First-principles data

Formula  Symmetry  Method  Formation enthalpy [eV per atom]
monoclinic B₄PS₃  P2/m  HSE06 hybrid DFT  -0.42